First-principles data

At the DFT (r2SCAN) level, NiAl on ZnO(0001) shows an interfacial energy σ of -1.33 J/m².

According to DFT (r2SCAN), the sodium lanthanum copper phosphide NaLaCu2P2 [#164] has a Cu–P nearest-neighbor distance of 2.35 Å, a Na–Cu nearest-neighbor distance of 3.03 Å and a La–P nearest-neighbor distance of 3.05 Å.

According to DFT (r2SCAN), intermetallic La2Pt2Zn3 [#12] has an EFG tensor eigenvalue Vzz for La of -10.7 ×10²¹ V/m², an EFG asymmetry parameter η at the La site of 0.68, an unsigned quadrupole coupling constant (QCC) of La of 53.3 MHz and a highest pure quadrupole resonance frequency of lanthanum of 10.9 MHz.

At the HSE06 + SOC level, hole-type charge carriers in indium aluminum oxide InAlO3 [#194] shows an absolute Seebeck coefficient S(T = 900 K) at doping level N = 1e+18 cm⁻³ of 865 μV/K, an absolute Seebeck coefficient S(T = 900 K) at doping level N = 1e+19 cm⁻³ of 666 μV/K, an absolute Seebeck coefficient S(T = 900 K) at doping level N = 1e+20 cm⁻³ of 468 μV/K and an absolute Seebeck coefficient S(T = 900 K) at doping level N = 1e+21 cm⁻³ of 273 μV/K.

At the DFT (r2SCAN) level, CrPd6Ag [P4/mmm] shows a Cr 3d partial density of states at the Fermi level per eV per Cr atom of 1.24, a Pd 4d partial density of states at the Fermi level per eV per Pd atom of 1.27 and an Ag 4d partial density of states at the Fermi level per eV per Ag atom of 0.10.

At the PET-OMat-S (machine-learned potential) level, Hf2TaVC4 [Cmmm] shows a lowest optical-branch frequency at the BZ center (negative for an imaginary mode) of 97.81 cm^-1.

According to DFT (r2SCAN), intermetallic CoNiGa8 [#139] has an atomic volume of 17 Å³/atom.

At the HSEsol level, chromium selenide bromide [#156] shows a max. atomic spin moment ms of 3.216 Bohr magnetons.

According to r2SCAN+U, CrSnAsO6 [P42nm] has a bulk modulus of 227 GPa.

According to DFT (r2SCAN), intermetallic ZrVFe4 [#216] has a magnetic moment at the Zr site of -0.53 Bohr magnetons, a magnetic moment at the V site of -2.38 Bohr magnetons and a magnetic moment at the Fe site of 2.48 Bohr magnetons.

At the r2SCAN+rVV10 level, the potassium thulium selenide KTmSe2 [#166] shows a heat of formation of -2.0 eV per atom.

At the DFT (r2SCAN) level, the copper tin phosphide Cu3SnP7 [#11] shows an avg. Bader charge (Cu) of 0.21 e, an avg. Bader charge (Sn) of 0.70 e and an avg. Bader charge (P) of -0.19 e.

According to DFT (r2SCAN), intermetallic ZrGa [#63] has a volume-normalized absorption cross section of a small nanosphere in water (400–700 nm) of 15 μm²/μm³ and a volume-normalized absorption cross section of a small nanosphere in water (700–1350 nm) of 7.1 μm²/μm³.

According to PET-OMat-S (machine-learned potential), the lanthanum copper nickel germanide LaCuNiGe2 [#119] has an elastic stiffness constant C44 of 51.93 GPa, a polycrystalline Poisson's ratio ν (Hill average) of 0.289, a vL (polycrystal) of 4.647 km/s, a vt (polycrystal) of 2.532 km/s and a θD from the mean sound velocity of 321.5 K.

According to r2SCAN+rVV10 with HSE06 band edges, Cd(10-10)/1L WSi2N4 (remark: this method failed a lab check: a barrier's change between two contacts, against spectra) has an n-SBH of 0.958 eV and a p-SBH of 1.74 eV.

At the r2SCAN+U level, the iron tin ruthenium oxide FeSnRuO6 [#102] shows a volume magnetization μ0M of 0.23 T and a P(EF) of -27 %.

At the DFT (r2SCAN) level, intermetallic MgZrNiRh [#216] shows a heat of formation of -0.5 eV per atom.

At the DFT (r2SCAN) level, intermetallic Ta2MnCo9 [#123] shows an unsigned quadrupole coupling constant (QCC) of Mn of 5.33 MHz and a highest pure quadrupole resonance frequency of manganese of 1.60 MHz.

According to DFT (r2SCAN), the barium gold silicide BaAuSi3 [#107] has a bulk modulus of 80 GPa.

According to r2SCAN+rVV10, C12H5N5O2S6 [#2] has an average atomic basin volume of carbon from Bader analysis of 9.7 Å^3, an average atomic basin volume of hydrogen from Bader analysis of 5.4 Å^3, an average atomic basin volume of oxygen from Bader analysis of 15.9 Å^3, an average atomic basin volume of nitrogen from Bader analysis of 14.6 Å^3 and an average atomic basin volume of sulfur from Bader analysis of 22.7 Å^3.

At the r2SCAN+U level, the sodium silver plutonium chloride NaAgPuCl5 [#15] shows an energy above hull (E_hull) of 62 meV/atom and a theoretical density of 3.86 g/cc.

According to r2SCAN+D4, PbFCl-type barium fluorochloride has a heat of formation of -3.7 eV per atom.

According to r2SCAN+rVV10, ordered Cd0.5Zn0.5SnAs2 [#82] (remark: may be too low, without LO-TO splitting) has a max. phonon frequency of 236 cm^-1.

At the r2SCAN+rVV10 with HSE06 band edges level, a Bi-on-I antisite defect (BiI) in strontium bismuth iodide Sr4BiI5 [#12] (2c site (0, 0, 0.5), most favorable growth conditions for this defect) shows a formation energy ΔEf with the Fermi level at the center of the bandgap of 1.25 eV.